Calculated properties

Calculations on Hf3TaFe8 (P3m1, #156) with WC yield a magnetic moment per formula unit of 11.25 μB.
Calculations on V2MoRh (Cmcm) with r2SCAN meta-GGA yield a net moment of 0.93 μB/formula unit.
With r2SCAN meta-GGA, we obtain for Pd4Cu3 (C2/m, #12) a net moment per formula unit of 0.00 μB.
Calculations on TaVS2Se2 (P3m1, #156) with PBE+D3(BJ) (remark: another spin order may be lower) yield a magnetic moment of 0.92 μB per formula unit.
Calculations on NdPdGa6 (P4/mmm, #123) with HSEsol (remark: another spin order may be lower) yield a total magnetic moment of 3.62 μB/formula unit.
With HSE06 hybrid DFT, we obtain for CoPd4Ni4 (I4/mmm, #139) a net magnetic moment of 7.29 μB/formula unit.
Calculations on Pb2MnTeO6 (I4/mmm, #139) with r2SCAN meta-GGA yield a magnetic moment of 0.00 μB/formula unit.
With r2SCAN meta-GGA, we obtain for ScNb3O6 (P6322, #182) a magnetic moment of 0.00 μB/formula unit.
With r2SCAN meta-GGA, we obtain for V5Ga2P (I4/mcm, #140) (remark: the magnetic order is undecided) a total spin moment of 0.00 μB per formula unit.
With r2SCAN meta-GGA, we obtain for Ge3Se5 (Pmmn, #59) a magnetic moment of 0.00 μB/formula unit.
Calculations on Mg4V2O9 (P-3c1, #165) with r²SCAN+U yield a net moment of 0.00 μB per formula unit.
Calculations on Sc2MgFeRh2 (P-3m1, #164) with DFT (PBEsol) yield a total magnetic moment of 1.08 μB per formula unit.
With r2SCAN meta-GGA, we obtain for MnFeV4O12 (C2, #5) a magnetic moment per formula unit of 9.0 μB.
Calculations on aluminum monoselenide (AlSe) (R3m, #160) with r²SCAN+rVV10 yield a magnetic moment of 0.00 μB per formula unit.
With r2SCAN meta-GGA, we obtain for Zr5Al (Cmmm, #65) a magnetic moment of 0.00 μB/formula unit.
Calculations on Pt3Sn2Sb4 (Pm, #6) with r2SCAN meta-GGA yield a magnetic moment per formula unit of 0.00 μB.
With r2SCAN meta-GGA, we obtain for InNb2O5 (Pnma, #62) (remark: the magnetic order is undecided) a net magnetic moment of 0.6 μB per formula unit.
Calculations on Zr3Cd (Pm-3m, #221) with r²SCAN+rVV10 yield a magnetic moment of 0.00 μB per formula unit.
Calculations on Fe5Ni (Cmmm, #65) with DFT (PBEsol) yield a net magnetic moment of 11.55 μB/formula unit.
Calculations on NaCoF4 (Cmmm) with LDA+U (remark: another spin order may be lower) yield a net magnetic moment per formula unit of 4.00 μB.
Calculations on Eu2PdPtGe6 (Amm2, #38) with HSEsol (remark: another spin order may be lower) yield a net moment per formula unit of 13.90 μB.
Calculations on Cr3Si-type Nb3Si with DFT (PBE) yield a total spin moment per formula unit of 0.00 μB.
With PBE0, we obtain for iron antimonate (FeSbO4) (I41md, #109) a magnetic moment of 0.00 μB/formula unit.
With revPBE, we obtain for CoZn (P6/mmm, #191) (remark: another spin order may be lower) a magnetic moment of 1.29 μB per formula unit.